DFT results

- KAg$_{2}$Cu$_{3}$P$_{2}$ [R$\bar{3}$m, rhombohedral]: GGA-PBEsol average volume per atom 18 Å³/atom
- Rb3UI2Cl6 [C2/m]: r²SCAN+U average Bader volume per Rb atom 31.2 Å^3, average Bader volume per U atom 17.5 Å^3, average Bader volume per I atom 63.8 Å^3, average Bader volume per Cl atom 34.5 Å^3
- Cd$_{2}$AsI [I$\bar{4}$2d, tetragonal], temperature: 300: Boltzmann equation in PET-OMAD, on a structure that the potential relaxed and DFT didn't average lattice thermal conductivity at room temperature from the Boltzmann transport equation with a machine-learned potential 0.75 W m-1 K-1, κ$_{ph}$ at room temperature along the most thermally conductive direction, from the BTE using a machine learning potential (MLP) 0.76 W m-1 K-1, min. principal κ$_{L}$ (300 K, BTE, MLIP) 0.71 W m-1 K-1, ratio of κ$_{L}$ along the most conductive direction to that along the least conductive at room temperature (Boltzmann transport, ML interatomic potential) 1.07, isotopically pure mean κ$_{L}$ at room temperature (MLIP, BTE) 0.75 W m-1 K-1, average fractional linewidth Γ/ω at room temperature from the phonon BTE with an ML potential 6.97 %
- ZnGa$_{4}$P$_{4}$S [Imm2, orthorhombic]: r²SCAN+rVV10 r2SCAN-BTE phonon thermal conductivity at room temperature, maximised over all directions 39.87 W m-1 K-1
- RbCdRhCl$_{6}$ [P312, trigonal]: r²SCAN+rVV10 shifted to the HSE06 gap RI (long-wavelength limit) 1.80, high-frequency relative permittivity 3.25, refractive index at a wavelength of 589 nm 1.85, Δn(λ → ∞) 0.034, refractive-index anisotropy at 589 nm 0.041, Abbe coefficient 24
- MnPd$_{2}$Pb [Fm$\bar{3}$m, cubic]: r²SCAN+SOC total magnetic moment per atom 1.1 μB per atom
- LiO$_{2}$ [Immm, orthorhombic]: r²SCAN ρ (I ∥ a) at room temperature 60 μΩ-cm, resistivity ρ$_{b}$ at room temperature 54 μΩ-cm, resistivity parallel to c at room temperature 75 μΩ-cm
- P4/mmm MnPt(101) on P42/mnm MoO2(100): r²SCAN+rVV10 work of separation (WoS) 1.39 J m⁻², shortest nearest-neighbour distance across the interface 1.96 Å, work function difference (film minus the substrate) -1.29 eV